First-principles data

Measurements on Ti5Ge3 (P63/mcm) find a band gap of 0 eV (metallic, no gap). PBEsol+DMFT at 600 K with a fixed double counting, paramagnetic predicts that hexagonal Ti₅Ge₃ (P6₃/mcm) has a DMFT-calculated electronic gap of the paramagnet of 0.0 eV, a m*/m_DFT from DMFT of 1.25, a Sommerfeld coefficient γ per formula unit from DMFT of 16.1 mJ/(mol K²), a largest instantaneous local magnetic moment along one axis from DMFT of 1.65 Bohr magnetons and a largest long-lived local moment along one axis in paramagnetic DMFT of 0.19 Bohr magnetons. PBEsol+DMFT at 600 K with a fixed double counting, paramagnetic gives ZrGa2-type TiAl₂ a DMFT-calculated electronic gap of the paramagnet of 0.0 eV, a m*/m_DFT from DMFT of 1.18, a Sommerfeld coefficient γ per formula unit from DMFT of 3.2 mJ/(mol K²), an instantaneous on-site magnetic moment m_inst (DMFT) of 1.654 Bohr magnetons and a long-lived local magnetic moment (DMFT) of 0.13 Bohr magnetons. r2SCAN+DMFT at 600 K with a fixed double counting, paramagnetic predicts that tetragonal Ru₂WO₆ (P-42₁m) (double counting: fixed, bands: r2scan, kelvin: 600) has a DMFT-calculated electronic gap of the paramagnet of 0.0 eV, a largest long-lived local moment along one axis in paramagnetic DMFT of 0.60 Bohr magnetons and a largest instantaneous local magnetic moment along one axis from DMFT of 1.44 Bohr magnetons. PBEsol+DMFT at 600 K with a fixed double counting, paramagnetic predicts that Co7Rh (Fm-3m) (double counting: fixed, bands: pbesol, kelvin: 600) has a DMFT-calculated electronic gap of the paramagnet of 0.0 eV, a m*/m_DFT from DMFT of 2.20, a Sommerfeld coefficient γ per formula unit from DMFT of 106.4 mJ/(mol K²), a largest long-lived local moment along one axis in paramagnetic DMFT of 0.84 Bohr magnetons and a largest instantaneous local magnetic moment along one axis from DMFT of 1.65 Bohr magnetons.